## monoclinic La<sub>2</sub>GeS<sub>5</sub> [P2<sub>1</sub>/c], at a temperature of 600 K
r2SCAN meta-GGA results
lattice thermal conductivity within one 100 nm grain (a): 0.72 W/(m K)
lattice thermal conductivity within one 100 nm grain (b): 0.86 W/(m K)
lattice thermal conductivity within one 100 nm grain (c): 0.76 W/(m K)

## trigonal ZrMo<sub>2</sub>SiC<sub>4</sub> [P3m1]
TM results
volume: 12.7 Å³ per atom

## Mg3CdBr8 [R-3m]
r2SCAN+rVV10 results
electrons per atom (filled shells, Cd 4d): 10
band centre from the valence band top (filled shells, Cd 4d): -6.98 eV
electrons per atom (filled shells, Br 4p): 5.7
band centre from the valence band top (filled shells, Br 4p): -1.53 eV

## orthorhombic Rb<sub>2</sub>Pd<sub>3</sub>Se<sub>4</sub> [Fddd]
HSE06 hybrid DFT results
calculated least direct gap: 1.80 eV
calculated band gap with spin-orbit coupling: 1.61 eV

## Ca2MgNi4Sb3 [P-4m2]
r2SCAN meta-GGA results
colour CIELAB (L*): 73
colour CIELAB (a*): 3
colour CIELAB (b*): 8
colour CIELAB (C*): 8

## tetragonal Y<sub>2</sub>O<sub>2</sub>Te [I4/mmm], yttrium-site zirconium
HSE06 hybrid DFT results
remark: further charges may be stable
transition level above valence band (+1/0): 1.58 eV
transition level below conduction band (+1/0): 0.07 eV

## trigonal SrLaCu<sub>2</sub>P<sub>2</sub> [P-3m1]
rSCAN results
volume: 20.4 Å³ per atom

## ramsdellite MnO<sub>2</sub>
r2SCAN+U results
net magnetic moment: 0.00 μB per atom

## C14 ZrAl<sub>2</sub> (11-21)
r2SCAN meta-GGA results
surface energy: 1.83 J/m²

## orthorhombic SiS<sub>2</sub>, at a temperature of 600 K
r2SCAN+rVV10 results
frequency below which heat is carried in 100 nm grains (50%): 162 cm-1
frequency below which heat is carried in 100 nm grains (90%): 340 cm-1

## C15 ZrZn<sub>2</sub> (111) [Fd-3m], top layer 3 Zn, then Zr and, on the other side, top layer Zr, then Zn
r2SCAN meta-GGA results
mean surface energy: 1.69 J/m²
mean tensile surface stress averaged over directions: 1.5 N/m

## orthorhombic ScVO<sub>4</sub> [Cmcm], oxygen-site chlorine, Wyckoff site 8f, x = 0, y = 0.24, z = 0.04
r2SCAN with HSE06 band edges results
remark: further charges may be stable
unpaired electrons (charge +1): 0.00
unpaired electrons (charge 0): 1

## hexagonal La(0001) on rhombohedral KTbS<sub>2</sub>(10-14)
r2SCAN+rVV10 results
remark: this method failed a lab check: work of separation
work of separation: 0.87 J/m²

## C12H14FeN2O2S2 [P-1]
r2SCAN+rVV10 shifted to the HSE06 gap results
refractive index at long wavelengths: 1.87
electronic permittivity: 3.48
refractive index at 589 nm: 1.92
birefringence at long wavelengths: 0.114
birefringence at 589 nm: 0.104
Abbe number: 21

## FeSi2P3 [Imm2]
DFT (PBEsol) results
net magnetic moment: 0.00 μB per atom

## monoclinic Mg<sub>3</sub>TeSe<sub>2</sub> [Cc], magnesium interstitial
r2SCAN+rVV10 with HSE06 band edges results
remark: further charges may be stable
emission width at 300 K (hole capture at charge +1): 0.43 eV